r2SCAN gives Zr5Pb3Si (P63/mcm) a modulus of rigidity (G) of 71.4 GPa, a Young's modulus of 176 GPa, a Poisson's ratio σ of 0.23, a volumetric mass density of 9.26 g/cm³, a B of 109 GPa and a universal elastic anisotropy index of 0.01.